DFT results

[PET-OMat-S (machine-learned potential)] MnFeIrNi5 in No. 25: unit-cell volume = 93.34 Å³, number of atoms in the cell = 8, volume per atom = 11.67 Å³
[PBEsol+D3(BJ)] CH3I in No. 14: unit cell volume = 285.8 Å³, number of formula units Z = 4, volume per atom = 14.29 Å³
[PET-OMAD-S (machine-learned potential)] Ti5W4 in No. 139: unit cell volume = 286.7 Å³, number of atoms in the cell = 18
[r2SCAN] FePdPt in No. 156: unit cell volume = 42.93 Å³, number of formula units Z = 1
[r2SCAN] Y8P3Se4S in No. 166: cell volume (hexagonal axes, Z = 3) = 1116 Å³
[r2SCAN] W2CrCu3 in P1: conventional cell volume (78 atoms) = 1048 Å³
[r2SCAN+rVV10] Rb2TlS2 in No. 36: cell volume V = 655.2 Å³, number of atoms in the cell = 20
[PBEsol] Ba3Al2Zn in P4/mmm: unit-cell volume = 196.7 Å³, number of formula units Z = 1